DFT results

SrFe2O4 (P21/c)
functional: r²SCAN+U
elastic constant (C11): 108 GPa
elastic constant (C12): 56.9 GPa
elastic constant (C13): 57.3 GPa
elastic constant (C22): 157 GPa
elastic constant (C23): 63.3 GPa
elastic constant (C33): 135 GPa

Rb2BaPa2S7 (I4/mmm)
functional: r²SCAN+rVV10 shifted to the HSE06 gap
refractive index at long wavelengths: 2.34
electronic permittivity: 5.50
refractive index at 589 nm: 2.60
birefringence at long wavelengths: 0.054
birefringence at 589 nm: 0.014
onset of direct absorption at 1 per μm: 2.65 eV